Computed values

r2SCAN meta-GGA gives NaErS2 [R-3m] a shear modulus μ of 35.2 GPa, a Young's modulus of 86.1 GPa, a transverse contraction ratio of 0.22, a ρ of 4.78 g/cm3, an inverse volume compressibility of 50.2 GPa and a universal anisotropy index A^U of 0.41.

r2SCAN meta-GGA predicts that Pd3Au2B [Immm] has a shear modulus μ of 29.0 GPa, a Young's modulus of 82.1 GPa, a transverse contraction ratio of 0.41, a ρ of 13.6 g/cm3, an inverse volume compressibility of 157 GPa and a universal anisotropy index A^U of 1.6.

r2SCAN meta-GGA predicts that Bi3In5S12 [C2/m] has a shear modulus μ of 23.0 GPa, a Young's modulus of 59.0 GPa, a transverse contraction ratio of 0.28, a ρ of 5.60 g/cm3, an inverse volume compressibility of 43.5 GPa and a universal anisotropy index A^U of 0.68.

r2SCAN+rVV10 gives Cd2Hf3S8 [P4_332] a shear modulus μ of 18 GPa and a Young's modulus of 48 GPa.

r2SCAN meta-GGA gives Y2CrO6 [I-42m] a shear modulus μ of 26 GPa and a Young's modulus of 73 GPa.

r2SCAN meta-GGA predicts that Ni2CuAl3 [P4/mmm] has a shear modulus μ of 77.4 GPa, a Young's modulus of 200 GPa, a transverse contraction ratio of 0.30, a ρ of 5.99 g/cm3, an inverse volume compressibility of 163 GPa and a universal anisotropy index A^U of 2.2.

r2SCAN meta-GGA predicts that SrFeGe3 [I4mm] has a shear modulus μ of 37.6 GPa, a Young's modulus of 95.6 GPa, a transverse contraction ratio of 0.27, a ρ of 6.02 g/cm3, an inverse volume compressibility of 69.2 GPa and a universal anisotropy index A^U of 0.02.

r2SCAN meta-GGA gives Ag3Mg2F7 [I4/mmm] a shear modulus μ of 17.6 GPa, a Young's modulus of 49.4 GPa, a transverse contraction ratio of 0.40, a ρ of 5.52 g/cm3, an inverse volume compressibility of 84.7 GPa and a universal anisotropy index A^U of 8.4.

r2SCAN meta-GGA gives Zr4Ru5Ga [P4/mmm] a shear modulus μ of 90.9 GPa, a Young's modulus of 236 GPa, a transverse contraction ratio of 0.30, a ρ of 9.41 g/cm3, an inverse volume compressibility of 196 GPa and a universal anisotropy index A^U of 0.40.

r2SCAN meta-GGA gives CsY4BiTe4 [R3m] a shear modulus μ of 23 GPa and a Young's modulus of 60 GPa.

r2SCAN meta-GGA predicts that NbIr2 [I41/amd] has a shear modulus μ of 147 GPa, a Young's modulus of 381 GPa, a transverse contraction ratio of 0.29, a ρ of 17.3 g/cm3, an inverse volume compressibility of 309 GPa and a universal anisotropy index A^U of 0.10.

r2SCAN meta-GGA predicts that CaMn2Al10 [Cmcm] has a shear modulus μ of 59.1 GPa, a Young's modulus of 143 GPa, a transverse contraction ratio of 0.21, a ρ of 3.27 g/cm3, an inverse volume compressibility of 81.7 GPa and a universal anisotropy index A^U of 0.10.

r2SCAN+U+rVV10 gives CuTeBrCl4 [C2] a shear modulus μ of 11 GPa and a Young's modulus of 28 GPa.

r2SCAN meta-GGA gives ordered K0.5Li0.5O [C2/m] a shear modulus μ of 23 GPa and a Young's modulus of 59 GPa.

r2SCAN meta-GGA predicts that La3Zn2Al [P4/mmm] has a shear modulus μ of 25.7 GPa, a Young's modulus of 65.4 GPa, a transverse contraction ratio of 0.27, a ρ of 5.92 g/cm3, an inverse volume compressibility of 48.2 GPa and a universal anisotropy index A^U of 1.1.

r2SCAN meta-GGA gives Ca3Ni8Pt [R-3m] a shear modulus μ of 55.1 GPa, a Young's modulus of 144 GPa, a transverse contraction ratio of 0.30, a ρ of 7.42 g/cm3, an inverse volume compressibility of 122 GPa and a universal anisotropy index A^U of 0.29.